Calculated properties

Formula; Space group; Functional; Result
Ga2Se2Te; Immm; r2SCAN+SOC; cell volume V (10 atoms) 250.3 Å³
Sr3Ta2HfO9; P-3m1; DFT (PBEsol); "cell volume V 198.6 Å³; number of formula units Z 1; volume per atom 13.24 Å³"
Al6BAs7; R3m; HSE06 hybrid DFT; "conventional cell volume (hexagonal axes, 42 atoms) 906.6 Å³; volume per atom 21.59 Å³"
K3HSe2O8; C2/m; DFT (PBEsol); "unit cell volume (28 atoms) 437.7 Å³; volume per atom 15.63 Å³"
YNiBi2; P4/nmm; r2SCAN meta-GGA; "unit cell volume 192.5 Å³; number of atoms in the cell 8; volume per atom 24.06 Å³"
CaMgCuS3; P-6; DFT (PBEsol); "unit-cell volume (Z = 1) 122.7 Å³; volume per atom 20.44 Å³"
TiMnPtZn; I-4m2; DFT (PBEsol); "unit cell volume 110.6 Å³; number of atoms in the cell 8; volume per atom 13.82 Å³"
Y2AlCr2F15; Pba2; r2SCAN meta-GGA; "unit cell volume 1258 Å³; number of formula units Z 4"
Ta5Ru; C2/m; r2SCAN meta-GGA; volume of the conventional unit cell (Z = 2) 206.3 Å³
SnTi3S8; C2/m; r2SCAN+D3(BJ); "unit-cell volume (24 atoms) 485.1 Å³; volume per atom 20.21 Å³"
Pd7InGe2; I4/mmm; DFT (PBEsol); "cell volume V (20 atoms) 317.4 Å³; volume per atom 15.87 Å³"
IrPt; Pm-3m; r2SCAN meta-GGA; "unit-cell volume 30.11 Å³; number of formula units Z 1"
HgZnSe2; P3m1; MACE-MPA-0+D3(BJ) (machine-learned potential); cell volume (4 atoms) 104.0 Å³
La4Hf3O12; P-1; r2SCAN meta-GGA; "unit cell volume (38 atoms) 556.3 Å³; volume per atom 14.64 Å³"
NbW2S3Te3; Cm; rVV10; unit cell volume (18 atoms) 423.4 Å³
cubic double perovskite Ba2GdNbO6; -; TM; "unit cell volume 617.0 Å³; number of formula units Z 4"